Simulation summary

Crystal, Symmetry, Functional, Remark, Total magnetic moment per formula unit [μB]
Tl₂MgCl₂, R3̄m, rev-vdW-DF2, -, 0.00
V₅Ni₄Pt, P4/mmm, r2SCAN, -, 0.00
Mg5SeS4, R-3m, r2SCAN+rVV10, -, 0.00
BaMn₃As₃, P6₃/m, EV93, other calculations of this phase find no net moment, 1.37
K₃AuSi₄, Pmmn, r2SCAN, -, 0.00
Ca₃CoFe₈O₁₆, R3m, r2SCAN, -, 0.00
CdNiF4, Cmmm, r2SCAN+rVV10, other calculations of this phase find no net moment, 2.00
Ta₂Ru₃Cd, P4/mmm, r2SCAN, -, 0.00
Co₂GaAl, Fm3̄m, r2SCAN+rVV10, -, 0.00
TaCoCu₂Al₄, P4/mmm, PBEsol, -, 0.38
ScCo4B4, P42/nmc, r2SCAN, -, 0.00
LuRh₂ Laves phase, -, vdW-DF-cx, -, 0.00
In₂CrTe₄, P3̄m1, r2SCAN+rVV10, the magnetic order is undecided, 0.00
TaMoCo₃Cu, R3m, r2SCAN, another spin order may be lower, 6.61
Tl3BS3, C2/c, r2SCAN, -, 0.00
K2NiF4-type Rb2MgF4, I4/mmm, r2SCAN, -, 0.00
Cd₃ZnO₄, P4̄3m, HSE06, -, 0.00
Tl₄V₂O₇ (thallium pyrovanadate), P3̄m1, r2SCAN, -, 0.00
AgCuZnSiTe₄, I4̄, r2SCAN+rVV10, -, 0.00
LiCu₃Si, R3m, r2SCAN, -, 0.00
CaPbMg₁₄Te₁₆, P4̄m2, r2SCAN, -, 0.00
TlCaHfF₇, Cmcm, r2SCAN, -, 0.00
YScIn2, Cmmm, r2SCAN, -, 0.00
Sr₂Hg₂FeO₅, R3̄m, r2SCAN+U, -, 0.00